DFT results

compound	symmetry	functional	elastic stiffness constant C44 [GPa]	elastic stiffness constant C55 [GPa]	elastic stiffness constant C66 [GPa]
WNiPt₂	Pmmm	r2SCAN	152	72.5	164